Computed values

compound & symmetry & theory & result \\
\hline
K₂CmCl₅ & No. 62 & r2SCAN+rVV10 & sizes of spin moments (with spin-orbit coupling, Cm) 6.53 μB \\
CF₂MnO₃Ra & No. 176 & r2SCAN+U & sizes of spin moments (with spin-orbit coupling, Mn) 4.15 μB \\
Fe₂Sc₃Sn₄ & No. 12 & DFT-r2SCAN & sizes of spin moments (with spin-orbit coupling, Fe) 2.66 μB \\
TlNiSbCl6 & P312 & r2SCAN+U+rVV10 & sizes of spin moments (with spin-orbit coupling, Ni) 1.69 μB \\
Br₅Np₂O₂ & No. 12 & r2SCAN+U & sizes of spin moments (with spin-orbit coupling, Np) 2.09 μB; net spin moment (with spin-orbit coupling) 4.78 μB per formula unit \\
CrO₆PoSb & No. 163 & r2SCAN+U & sizes of spin moments (with spin-orbit coupling, Cr) 2.42 μB \\
MnS₅Ta₂ & No. 63 & r2SCAN+rVV10 & sizes of spin moments (with spin-orbit coupling, Mn) 2.95 μB \\
CdF₆FeTl₂ & No. 71 & r2SCAN+U & sizes of spin moments (with spin-orbit coupling, Fe) 3.48 μB \\
As₄BaLi₄Yb₂ & No. 71 & DFT-r2SCAN & sizes of spin moments (with spin-orbit coupling, Yb) 0.11 μB; net spin moment (with spin-orbit coupling) 0.21 μB per formula unit \\
NpSi₃ & No. 221 & DFT-r2SCAN & sizes of spin moments (with spin-orbit coupling, Np) 2.72 μB \\
Ag₂S₆TaV₂ & No. 2 & DFT-r2SCAN & sizes of spin moments (with spin-orbit coupling, V) 1.82 μB \\
NpS₃Tl₃ & No. 11 & r2SCAN+rVV10 & sizes of spin moments (with spin-orbit coupling, Np) 3.34 μB \\
Li4GdSbO6 & C2 & DFT-r2SCAN & sizes of spin moments (with spin-orbit coupling, Gd) 6.81 μB; net spin moment (with spin-orbit coupling) 6.97 μB per formula unit \\
TlNiUTe3 & Cmcm & r2SCAN+rVV10 & sizes of spin moments (with spin-orbit coupling, Ni) 0.71 μB; sizes of spin moments (with spin-orbit coupling, U) 1.98 μB \\
Ge₃Ir₄MnY₂ & No. 115 & DFT-r2SCAN & sizes of spin moments (with spin-orbit coupling, Mn) 3.50 μB \\
K2ReBr5Cl & I4mm & r2SCAN+rVV10 & sizes of spin moments (with spin-orbit coupling, Re) 1.77 μB \\
RbAgPaSe3 & Cmcm & r2SCAN+rVV10 & sizes of spin moments (with spin-orbit coupling, Pa) 0.91 μB \\
MnS₃Sn & No. 62 & r2SCAN+rVV10 & sizes of spin moments (with spin-orbit coupling, Mn) 3.11 μB; net spin moment (with spin-orbit coupling) 3.02 μB per formula unit \\
BaGaO₅U & No. 15 & r2SCAN+U & sizes of spin moments (with spin-orbit coupling, U) 0.83 μB \\
Al2Np2O5 & P4/mmm & DFT-r2SCAN & sizes of spin moments (with spin-orbit coupling, Np) 3.48 μB \\
BaCa2MgPt & P4/mmm & DFT-r2SCAN & sizes of spin moments (with spin-orbit coupling, Ba) 0.21 μB; net spin moment (with spin-orbit coupling) 0.81 μB per formula unit \\
Ba₃NiO₉RuSb & No. 164 & r2SCAN+U & sizes of spin moments (with spin-orbit coupling, Ni) 1.72 μB; sizes of spin moments (with spin-orbit coupling, Ru) 1.42 μB \\
Cu₂LaO₂PuTe₂ & No. 99 & DFT-r2SCAN & sizes of spin moments (with spin-orbit coupling, Pu) 4.20 μB \\
Br₄Cl₂MoTl₂ & No. 12 & r2SCAN+U+rVV10 & sizes of spin moments (with spin-orbit coupling, Mo) 1.46 μB \\